DFT results

Within r2SCAN meta-GGA, Li5SbO5 [C2/m, monoclinic] is found to have a unit cell volume of 213.2 Å³, a number of formula units Z of 2 and a volume per atom of 9.690 Å³.
Within r2SCAN meta-GGA, Ba2RhHfO6 [Fm-3m, cubic] is found to have a volume of the conventional unit cell (40 atoms) of 543.6 Å³.
Within r2SCAN+rVV10, Sr3PdAs2 [Pnma, orthorhombic] is found to have a unit cell volume (24 atoms) of 661.0 Å³.
Within HISS, In2ScTi5Ag4 [I4/mmm, tetragonal] (remark: doubtful) is found to have a cell volume of 458.0 Å³ and a number of formula units Z of 2.
Zn3Cu3S5Se [P1, triclinic] was studied in DFT (PBEsol), where its unit cell volume equals 222.1 Å³, its number of atoms in the cell equals 12 and its volume per atom equals 18.51 Å³.
Pd5Cu6Au [Cmmm, orthorhombic] was studied in r2SCAN meta-GGA, where its unit cell volume equals 321.6 Å³ and its number of atoms in the cell equals 24.
YNbCo2Ge2Si2 [Immm, orthorhombic] was studied in r2SCAN meta-GGA, where its unit-cell volume equals 491.5 Å³ and its number of formula units Z equals 4.
Within r2SCAN meta-GGA, NiPtGeSi [Pmn21] is found to have a unit cell volume of 114.4 Å³, a number of formula units Z of 2 and a volume per atom of 14.30 Å³.
cubic Laves phase TiCo2 was studied in r2SCAN meta-GGA, where its volume of the unit cell equals 284.9 Å³ and its number of formula units Z equals 8.
ZrGe3O8 [Cmmm, orthorhombic] was studied in MACE-MPA-0 (machine-learned potential), where its unit cell volume (24 atoms) equals 254.3 Å³ and its volume per atom equals 10.60 Å³.
Within HSE06 hybrid DFT, zinc silicate-IV is found to have a cell volume of 653.5 Å³ and a number of atoms in the cell of 56.
LaGa2 [I4_1/amd, tetragonal] was studied in PET-MAD-S 1.6 (machine-learned potential), where its unit cell volume (Z = 4) equals 282.8 Å³.
Within r2SCAN+SOC, Mg2ZrPt3 [P4/mmm, tetragonal] is found to have a volume of the unit cell of 98.13 Å³, a number of formula units Z of 1 and a volume per atom of 16.36 Å³.
K6O2Te [P-31m] was studied in HSE06 hybrid DFT, where its unit cell volume (9 atoms) equals 312.6 Å³.
Within SCAN+rVV10, Ca2BiSbO6 [R-3, rhombohedral] is found to have a unit-cell volume (hexagonal axes) of 420.1 Å³ and a number of atoms in the cell of 30.
Within rigid-ion Morse (force field), strontia (SrO) [P4/nmm, tetragonal] (remark: doubtful: it relaxed to a cell whose proportions differ from the given one's by over 8%) is found to have a unit cell volume (Z = 2) of 59.53 Å³.